Computed values

MnCu2Au2 (space group No. 12)
functional: r2SCAN
mean Bader effective charge QB of Mn: 0.94 e
mean Bader effective charge QB of Cu: 0.14 e
mean Bader effective charge QB of Au: -0.61 e

CsSeS (space group No. 2)
functional: r²SCAN+rVV10
mean Bader effective charge QB of Cs: 0.80 e
mean Bader effective charge QB of Se: -0.10 e
mean Bader effective charge QB of S: -0.71 e

BaPd2SnSb (space group No. 11)
functional: r2SCAN
mean Bader effective charge QB of Ba: 1.28 e
mean Bader effective charge QB of Pd: -0.68 e
mean Bader effective charge QB of Sn: 0.19 e
mean Bader effective charge QB of Sb: -0.10 e

Sc3Mo4 (space group No. 139)
functional: r2SCAN
mean Bader effective charge QB of Sc: 1.21 e
mean Bader effective charge QB of Mo: -0.91 e

CuFeSe2 (copper iron diselenide) (space group No. 111)
functional: r2SCAN
mean Bader effective charge QB of Cu: 0.39 e
mean Bader effective charge QB of Fe: 1.00 e
mean Bader effective charge QB of Se: -0.69 e

La3N2S (space group No. 164)
functional: r2SCAN
mean Bader effective charge QB of La: 1.70 e
mean Bader effective charge QB of N: -1.85 e
mean Bader effective charge QB of S: -1.39 e

Y2Se2S (space group C2/m)
functional: r²SCAN+rVV10
mean Bader effective charge QB of Y: 1.98 e
mean Bader effective charge QB of Se: -1.34 e
mean Bader effective charge QB of S: -1.29 e

PuNi3-type GdFe3 (space group R-3m)
functional: r2SCAN
mean Bader effective charge QB of Gd: 1.26 e
mean Bader effective charge QB of Fe: -0.42 e

KSr(CO3)F (potassium strontium fluorocarbonate) (space group No. 187)
functional: r2SCAN
mean Bader effective charge QB of K: 0.90 e
mean Bader effective charge QB of Sr: 1.67 e
mean Bader effective charge QB of C: 2.32 e
mean Bader effective charge QB of O: -1.34 e
mean Bader effective charge QB of F: -0.86 e

C17H19N (space group No. 2)
functional: r²SCAN+rVV10
mean Bader effective charge QB of C: 0.01 e
mean Bader effective charge QB of H: 0.04 e
mean Bader effective charge QB of N: -1.08 e

CoNiPt2 (space group No. 123)
functional: r2SCAN
mean Bader effective charge QB of Co: 0.66 e
mean Bader effective charge QB of Ni: 0.37 e
mean Bader effective charge QB of Pt: -0.51 e

Sr2IrN (space group No. 123)
functional: r²SCAN+rVV10
mean Bader effective charge QB of Sr: 1.20 e
mean Bader effective charge QB of Ir: -0.90 e
mean Bader effective charge QB of N: -1.37 e

triclinic tin(II) diphosphate
functional: r2SCAN
mean Bader effective charge QB of Sn: 1.53 e
mean Bader effective charge QB of P: 3.88 e
mean Bader effective charge QB of O: -1.54 e

Y8IrGa2 (space group No. 12)
functional: r2SCAN
mean Bader effective charge QB of Y: 1.04 e
mean Bader effective charge QB of Ir: -3.42 e
mean Bader effective charge QB of Ga: -2.44 e

W3Al2Si4 (space group C2)
functional: r2SCAN
mean Bader effective charge QB of W: -0.62 e
mean Bader effective charge QB of Al: 1.94 e
mean Bader effective charge QB of Si: -0.50 e

YMg4Ru (space group Cmmm)
functional: r2SCAN
mean Bader effective charge QB of Y: 1.48 e
mean Bader effective charge QB of Mg: 0.58 e
mean Bader effective charge QB of Ru: -3.79 e

LaPdCu (space group C2/m)
functional: r2SCAN
mean Bader effective charge QB of La: 1.49 e
mean Bader effective charge QB of Pd: -1.03 e
mean Bader effective charge QB of Cu: -0.46 e

Mg2TaPd8 (space group No. 12)
functional: r2SCAN
mean Bader effective charge QB of Mg: 1.59 e
mean Bader effective charge QB of Ta: 1.65 e
mean Bader effective charge QB of Pd: -0.60 e

Sc7Ru2Se2 (space group No. 44)
functional: r2SCAN
mean Bader effective charge QB of Sc: 1.35 e
mean Bader effective charge QB of Ru: -3.08 e
mean Bader effective charge QB of Se: -1.63 e

PdAu6Zn (space group No. 139)
functional: r2SCAN
mean Bader effective charge QB of Pd: -0.08 e
mean Bader effective charge QB of Au: -0.11 e
mean Bader effective charge QB of Zn: 0.72 e

Ca6ScS8 (space group No. 225)
functional: r2SCAN
mean Bader effective charge QB of Ca: 1.52 e
mean Bader effective charge QB of Sc: 1.88 e
mean Bader effective charge QB of S: -1.37 e

Sc(OH)2Cl (space group No. 11)
functional: r²SCAN+rVV10
mean Bader effective charge QB of Sc: 2.14 e
mean Bader effective charge QB of O: -1.30 e
mean Bader effective charge QB of H: 0.60 e
mean Bader effective charge QB of Cl: -0.74 e

Ca3AlP3 (space group Pnma)
functional: r2SCAN
mean Bader effective charge QB of Ca: 1.43 e
mean Bader effective charge QB of Al: 2.07 e
mean Bader effective charge QB of P: -2.13 e

SrRh(BO3)2 (space group No. 148)
functional: r2SCAN
mean Bader effective charge QB of Sr: 1.69 e
mean Bader effective charge QB of Rh: 1.75 e
mean Bader effective charge QB of B: 2.41 e
mean Bader effective charge QB of O: -1.38 e

Ba3Mn2MoO9 (space group No. 164)
functional: r²SCAN+U
mean Bader effective charge QB of Ba: 1.59 e
mean Bader effective charge QB of Mn: 1.79 e
mean Bader effective charge QB of Mo: 2.85 e
mean Bader effective charge QB of O: -1.24 e

half-Heusler TaIrGe
functional: r2SCAN
mean Bader effective charge QB of Ta: 1.61 e
mean Bader effective charge QB of Ir: -1.65 e
mean Bader effective charge QB of Ge: 0.05 e

MnP4O12 (space group No. 4)
functional: r²SCAN+U
mean Bader effective charge QB of Mn: 2.15 e
mean Bader effective charge QB of P: 3.87 e
mean Bader effective charge QB of O: -1.47 e

Ba3La3MgSe8 (space group No. 166)
functional: r²SCAN+rVV10
mean Bader effective charge QB of Ba: 1.39 e
mean Bader effective charge QB of La: 1.80 e
mean Bader effective charge QB of Mg: 1.69 e
mean Bader effective charge QB of Se: -1.41 e

Sc3RhIr2 (space group P4/mmm)
functional: r2SCAN
mean Bader effective charge QB of Sc: 1.62 e
mean Bader effective charge QB of Rh: -1.47 e
mean Bader effective charge QB of Ir: -1.69 e

Rb6MnCl8 (space group No. 225)
functional: r²SCAN+U+rVV10
mean Bader effective charge QB of Rb: 0.86 e
mean Bader effective charge QB of Mn: 1.47 e
mean Bader effective charge QB of Cl: -0.83 e

ScNi5 (space group No. 216)
functional: r2SCAN
mean Bader effective charge QB of Sc: 1.60 e
mean Bader effective charge QB of Ni: -0.32 e

NaFeF6 (space group No. 102)
functional: r²SCAN+U
mean Bader effective charge QB of Na: 0.92 e
mean Bader effective charge QB of Fe: 2.32 e
mean Bader effective charge QB of F: -0.54 e